Calculated properties

1. Mg3HfTi2Ag6 [Cmmm]: r²SCAN unit-cell volume (Z = 2) 431.5 Å³
2. o-Zr<sub>3</sub>N<sub>4</sub>: r²SCAN unit-cell volume (Z = 4) 347.8 Å³
3. Sr<sub>3</sub>MoTe<sub>5</sub> [I4/mcm, no. 140]: r²SCAN unit-cell volume 1244 Å³, number of atoms in the cell 36
4. BaFeO<sub>3</sub> [I4/mmm, no. 139]: r²SCAN unit-cell volume 248.4 Å³, number of formula units Z 4
5. In3Ga2AlN6 [P3m1]: GGA-PBEsol unit-cell volume (24 atoms) 317.6 Å³
6. W(PO<sub>4</sub>)N [P4mm, no. 99]: r²SCAN unit-cell volume 168.8 Å³, number of atoms in the cell 14, volume per atom 12.06 Å³
7. Co2VGa [Fm-3m]: r2SCAN0 unit-cell volume 200.5 Å³, number of atoms in the cell 16
8. RbKFeBr<sub>4</sub> [P-1, no. 2]: r2SCAN+U+rVV10 unit-cell volume 473.5 Å³, number of atoms in the cell 14
9. ZrCuGeSi [P4/nmm, no. 129]: HSEsol unit-cell volume (Z = 2) 124.6 Å³
10. NbWCo<sub>10</sub> [P312, no. 149]: SevenNet-0 (machine-learned potential) unit-cell volume (Z = 1) 140.2 Å³
11. BaCaZrTiO<sub>6</sub> [F-43m, no. 216]: GGA-PBEsol unit-cell volume 523.8 Å³, number of atoms in the cell 40, volume per atom 13.10 Å³
12. Bi<sub>2</sub>MoO<sub>6</sub> [Aea2, no. 41]: HSE unit-cell volume 1032 Å³, number of atoms in the cell 72